DFT results

We ran HSE06+D3 on B1 RbCl and found that its bulk modulus K is 18 GPa. In the lab, it shows a bulk modulus of 16 GPa (polycrystal, 298 K).

When WUN₄ (P4/mmm) is calculated with SevenNet-l3i5 (machine-learned potential) (remark: doubtful: the cell is unstable against strain in DFT), the bulk modulus K is 290 GPa.

When C₁₀H₁₂O₄ (P1̄) is calculated with r²SCAN+rVV10, the bulk modulus K is 14 GPa.

We ran PET-MAD-S 1.6+D3(BJ) (machine-learned potential) on AlSbSiS (P3m1) and found that its bulk modulus K is 34 GPa.

When rock-salt CdTe is calculated with r²SCAN+rVV10, the bulk modulus K is 57 GPa. In experiments on CdTe (Fm-3m), the bulk modulus is 68.7 GPa (6-coordinate, high-pressure phase).

When Ga₂Ca₂S₅ (Pbca) is calculated with r2SCAN meta-GGA, the bulk modulus K is 43 GPa.

When Al₃AgSr₂ (Cm) is calculated with r2SCAN meta-GGA, the bulk modulus K is 46 GPa.

We ran r²SCAN+rVV10 on PtTe₅ (P2/m) and found that its bulk modulus K is 41 GPa.

We ran PET-OMAD-S (machine-learned potential) on Pd₃AgTa₆ (Amm2) and found that its bulk modulus K is 192 GPa.

When AgMg₂Sc (I4/mmm) is calculated with r2SCAN meta-GGA, the bulk modulus K is 59 GPa.

When U₂Ba₃N₆ (I4/mmm) is calculated with r2SCAN meta-GGA, the bulk modulus K is 88 GPa.

When ErRbS₂ (R3̄m) is calculated with r²SCAN+rVV10, the bulk modulus K is 51 GPa.

We ran revTPSS on corundum-type Ti2O3 (R-3c) and found that its bulk modulus K is 225 GPa. In the lab, Ti2O3 (R-3c) shows a bulk modulus of 207.6 GPa (adiabatic).

When Mn₃Ta₃N (I4₁md) is calculated with r2SCAN meta-GGA, the bulk modulus K is 168 GPa.

We ran optB88-vdW on rhombohedral perovskite AlPrO₃ and found that its bulk modulus K is 193 GPa.

We ran r²SCAN+U on W₂OsFeNa₄O₁₂ (P1̄) and found that its bulk modulus K is 139 GPa.

When CaNi2LiZn2 (P-3m1) is calculated with MACE-MPA-0 (machine-learned potential), the bulk modulus K is 52 GPa.

We ran r2SCAN meta-GGA on Pd₄ZrHf₂As₄ (Pm) and found that its bulk modulus K is 135 GPa.

We ran r2SCAN meta-GGA on SiO₂ (Im3̄m) and found that its bulk modulus K is 103 GPa. Measurements on SiO2 (phase not stated) find a bulk modulus of 37.8 GPa (298 K, crystalline, molar volume 22.69 cm3).

When La2NiO4 (P42/ncm) is calculated with r²SCAN+U, the bulk modulus K is 137 GPa.

When corundum-type In₂O₃ (R3̄c) is calculated with r²SCAN+rVV10, the bulk modulus K is 181 GPa. When it is measured, the bulk modulus is 215.1 GPa (hexagonal).

We ran r2SCAN meta-GGA on RhRu₆V₅ (Immm) and found that its bulk modulus K is 273 GPa.

When Pb₂Cu₇As₆O₂₄ (P1̄) is calculated with r2SCAN meta-GGA, the bulk modulus K is 89 GPa.

We ran r2SCAN meta-GGA on AuPd₉Sc₂ (P4/mmm) and found that its bulk modulus K is 164 GPa.